Sb2Se2Te (R3m), uniaxially strained by -1.2% along [1-100]; r2SCAN+D3(BJ); lowest Γ-point phonon frequency excluding acoustic modes (imaginary reported as negative) 45.43 1/cm